Simulation summary

| crystal | symmetry | case | functional | remark | result | measured |
|---|---|---|---|---|---|---|
| γ′-Fe4N | Pm-3m | - | PBE+U | - | μ_spin(Fe) 2.96 μB | ordered moment 2.98 μB (E2_1 cubic, for Fe, 1a site) |
| SnGaV2 | P-1, triclinic | - | r²SCAN | - | mean atomic volume 16.8 Å³ per atom | - |
| AlAgSiS4 | I-4, tetragonal | holes | r2SCAN+SOC | - | S at carrier concentration 1e+18 cm⁻³ and T = 900 K 815 μV K⁻¹; S at carrier concentration 1e+19 cm⁻³ and T = 900 K 616 μV K⁻¹; S at carrier concentration 1e+20 cm⁻³ and T = 900 K 418 μV K⁻¹; S at carrier concentration 1e+21 cm⁻³ and T = 900 K 218 μV K⁻¹ | - |
| IrZr2 | I4/mcm, tetragonal | - | r²SCAN | - | σ_abs/V for a small spherical nanoparticle in water at λ = 400–700 nm 14 μm²/μm³; σ_abs/V for a small spherical nanoparticle in water at λ = 700–1350 nm 5.1 μm²/μm³ | - |
| hohmannite (Fe2O(SO4)2·8H2O) | P-1, triclinic | - | r2SCAN+U+rVV10 shifted to the HSE06 gap | - | principal refractive index at 589 nm (34° from b) 1.61; index of refraction at 23° to the a-axis for a wavelength of 589 nm 1.67; principal index of refraction at λ = 589 nm with vibration direction 47° from c 1.68 | - |
| Al4Cu2Y3 | C2/m, monoclinic | - | r²SCAN | - | imaginary part of the dielectric constant due to interband transitions at 0.5 eV 55; imaginary part of the dielectric constant due to interband transitions at 0.75 eV 38; imaginary part of the dielectric constant due to interband transitions at 1 eV 43; imaginary part of the dielectric constant due to interband transitions at 1.25 eV 32; imaginary part of the dielectric constant due to interband transitions at 1.5 eV 22; imaginary part of the dielectric constant due to interband transitions at 2 eV 12 | - |
| AuPtRh2Sc4 | R-3m, rhombohedral | - | r²SCAN | - | stiffness coefficient c11 199 GPa; stiffness coefficient c12 115 GPa; stiffness coefficient c13 106 GPa; stiffness coefficient c33 203 GPa; stiffness coefficient c44 36.8 GPa; stiffness coefficient c14 -10.5 GPa | - |
| ordered Hg0.5Cd0.25Zn0.25S | I-42m, tetragonal | Zn vacancy, growth conditions giving the lowest defect formation energy | r2SCAN with HSE06 band edges | - | formation energy E_f of the defect with charge -2 for a Fermi level at the top of the valence band 3.28 eV | - |
| AgLiCl2 | P-4m2, tetragonal | substitutional Te on the Cl site, 1 in every 16 substituted | WC | - | total magnetic moment per cell 1 μB; maximum local spin moment 0.558 μB | - |
| Rb2TiCl4F2 | C2/m | - | r2SCAN+rVV10 | - | ⟨V_Bader⟩(Rb) 26.3 Å³; ⟨V_Bader⟩(Ti) 7.5 Å³; ⟨V_Bader⟩(Cl) 31.1 Å³; ⟨V_Bader⟩(F) 17.0 Å³ | - |
| quadruple perovskite Mn4Cu3CeO12 | - | - | r2SCAN+U | - | B0 213 GPa | - |
| stibioclaudetite (SbAsO3) | P2_1/c, monoclinic | substitutional N on the O site, 4e (0.35, 0.64, 0.45) | HSE06 | - | (0/1-) acceptor level above the valence band 1.28 eV; (0/1-) acceptor level below the conduction band 3.22 eV | - |
| Al3Ga2Ba3 | P6_3/mmc, hexagonal | - | r²SCAN | - | stiffness coefficient c11 72.7 GPa; stiffness coefficient c12 16.4 GPa; stiffness coefficient c13 27.8 GPa; stiffness coefficient c33 58.1 GPa; stiffness coefficient c44 23.8 GPa | - |
| Bi4In3Ba2 | Cmce, orthorhombic | - | r2SCAN+rVV10 | - | ρλ product along the least favorable axis 76.0 ×10⁻¹⁶ Ω m² | - |
| Y6BaSi3B6O24F2 | P3m1, trigonal | - | r²SCAN | signs depend on the cell's orientation | electronic contribution to the Pockels coefficient r33 -1.48 pm/V; electronic contribution to the Pockels coefficient r51 0.74 pm/V; electronic contribution to the Pockels coefficient r13 0.71 pm/V; electronic contribution to the Pockels coefficient r22 -0.15 pm/V | - |
| (0001)-oriented BaGaBO3F2 surface | P6_3/m, hexagonal | F termination above Ba and, on the other side, GaBO3 termination above F | r²SCAN | - | avg. surface energy γs 0.62 J/m^2; offset of occupied surface levels above the VB edge 0.39 eV; average of the principal surface stresses (mean of both faces, tension positive) 1.0 N/m | - |
| Nb5Pd | Cmmm | - | PBEsol | without LO-TO splitting | highest Γ-point phonon frequency 241 cm^-1 | - |
| AuAgBr3 | P-1, triclinic | - | r2SCAN+rVV10 | - | number of 4d electrons per silver atom in filled states 9.9; normalized first moment of the occupied Ag 4d projected density of states about EF -3.10 eV; number of 5d electrons per gold atom in filled states 9.5; normalized first moment of the occupied Au 5d projected density of states about EF -3.68 eV; number of 4p electrons per bromine atom in filled states 5.4; normalized first moment of the occupied Br 4p projected density of states about EF -3.23 eV | - |
| pyrochlore scandium disilicate | Fd-3m, cubic | Si on the Sc site | r2SCAN with HSE06 band edges | - | zero-phonon line for hole capture in charge state 0 4.30 eV; lattice reorganization energy λ (h⁺ capture, initial q = 0) 0.87 eV; average phonon energy for hole capture in charge state 0 69 meV; crossing-point barrier for nonradiative multiphonon hole capture by the center in charge state 0 3.40 eV; emission maximum assuming radiative hole capture by a center of charge 0 3.43 eV; free-to-bound emission linewidth at 300 K (hole capture in charge state 0) 0.62 eV | - |
| Mn2CaSi2 | I4/mmm, tetragonal | - | r²SCAN | - | imaginary part of the dielectric constant due to interband transitions at 3 eV 12; imaginary part of the dielectric constant due to interband transitions at 5 eV 8.6 | - |
| Ti3N | R-3c, rhombohedral | - | r2SCAN+DMFT at 600 K with no U on the anions, paramagnetic, from the conductivity under 0.5 eV | - | effective plasma frequency ωp from the DMFT optical spectral weight below 0.5 eV 3.18 eV | - |
| HfSc2Y | C2/m, monoclinic | - | r²SCAN | - | ⟨V_Bader⟩(Y) 29.6 Å³; ⟨V_Bader⟩(Sc) 18.1 Å³; ⟨V_Bader⟩(Hf) 39.7 Å³ | - |
| Mo2LaSi2C | P4/mmm, tetragonal | - | r2SCAN+DMFT at 600 K with a fixed double counting | - | magnetic-ion contribution to the states at the poorer edge of the DMFT gap (0 if there is no gap or a wide band sets it) 0.00 % | - |
| stannite copper zinc silicon sulfide | - | - | r2SCAN+SOC | - | relaxation-time-normalized electrical conductivity of the undoped crystal at 900 K 0.00028 ×10¹⁸ per Ω m s | - |